{"compound": "BaSr3Zr4O12", "space_group": "I4mm", "method": "r²SCANh", "unit cell volume [Å³]": 567.2, "number of formula units Z": 2}
{"compound": "orthorhombic LaScO3", "space_group": "Pnma", "method": "r2SCAN meta-GGA", "unit cell volume [Å³]": 266.5, "number of atoms in the cell": 20}
{"compound": "Al3In2P4As", "space_group": "Imm2", "method": "r2SCAN meta-GGA", "unit cell volume [Å³]": 456.9, "number of atoms in the cell": 20, "volume per atom [Å³]": 22.84}
{"compound": "AlSb", "space_group": "Pa-3", "method": "PET-OMat-S (machine-learned potential)", "unit cell volume [Å³]": 439.5, "number of formula units Z": 8, "volume per atom [Å³]": 27.47}